{"formula": "triclinic HfNb₃In₂", "sg": "No. 1", "xc": "PBEsol", "conventional cell volume (Z = 2) [Å³]": 229.9, "volume per atom [Å³]": 19.16}
{"formula": "half-Heusler HfRuSb", "xc": "HSE06", "conventional cell volume (Z = 4) [Å³]": 246.0, "volume per atom [Å³]": 20.50}
{"formula": "rhombohedral Ta₄Cr", "sg": "No. 166", "xc": "vdW-DF3-opt1", "conventional cell volume (hexagonal axes, 15 atoms) [Å³]": 247.3, "volume per atom [Å³]": 16.49}
{"formula": "orthorhombic CsRbF₄", "sg": "No. 65", "xc": "r²SCAN", "conventional cell volume [Å³]": 239.9, "number of formula units Z": 2, "volume per atom [Å³]": 19.99}
{"formula": "half-Heusler LuPdSb", "xc": "r²SCAN", "conventional cell volume [Å³]": 273.6, "number of atoms in the cell": 12, "volume per atom [Å³]": 22.80}
{"formula": "tetragonal Tl₂MnSiS₄", "sg": "No. 121", "xc": "HISS", "conventional cell volume (16 atoms) [Å³]": 385.7}
{"formula": "orthorhombic Li₅Bi₆", "sg": "No. 71", "xc": "r2SCAN+rVV10", "conventional cell volume (Z = 2) [Å³]": 546.3}
{"formula": "O1-nickel dioxide", "sg": "No. 164", "xc": "vdW-DF3-opt1", "conventional cell volume (3 atoms) [Å³]": 28.97}
{"formula": "trigonal Ag₈CuIn₃", "sg": "No. 156", "xc": "r2SCAN+SOC", "conventional cell volume (12 atoms) [Å³]": 225.3}
{"formula": "hexagonal LiGdPb", "sg": "No. 186", "xc": "r²SCAN", "conventional cell volume (Z = 2) [Å³]": 146.9}
{"formula": "monoclinic Ca₂Al₃Si₃O₁₃", "sg": "No. 11", "xc": "r²SCAN", "conventional cell volume [Å³]": 450.7, "number of formula units Z": 2}
{"formula": "BaTiO3", "sg": "Amm2", "xc": "PBE", "conventional cell volume (10 atoms) [Å³]": 135.0}